When Co2RuGa3 [P4/mmm, tetragonal] is calculated with DFT (r2SCAN), the stiffness coefficient c11 is 279 GPa, the stiffness coefficient c12 is 117 GPa, the stiffness coefficient c13 is 134 GPa, the stiffness coefficient c33 is 307 GPa, the stiffness coefficient c44 is 114 GPa and the stiffness coefficient c66 is 121 GPa.